{"compound": "ordered InSn0.5Ge0.5Te2", "space_group": "P2/m", "method": "PET-OMat-S (machine-learned potential)", "lowest zone-center optical phonon frequency (negative if imaginary) [cm⁻¹]": 37.67}
{"compound": "NbO (niobium monoxide)", "space_group": "Pm-3m", "system": "+0.5% [111] uniaxial strain", "method": "PBEsol", "lowest zone-center optical phonon frequency (negative if imaginary) [cm⁻¹]": 161.5}
{"compound": "Bi1 Hg1 La1 O1", "space_group": "P4/nmm", "method": "PBEsol", "lowest zone-center optical phonon frequency (negative if imaginary) [cm⁻¹]": 34.91}
{"compound": "Pb1 S2 Sn1", "space_group": "P63mc", "system": "same cell size and shape as CdSnS2", "method": "r²SCAN+rVV10", "lowest zone-center optical phonon frequency (negative if imaginary) [cm⁻¹]": -49.92}